[PBEsol] hexagonal Pd2Ge (P-62m): cell volume = 132.5 Å³, number of atoms in the cell = 9
[r2SCAN] Ti3InB (Pm-3m): cell volume = 80.65 Å³, number of formula units Z = 1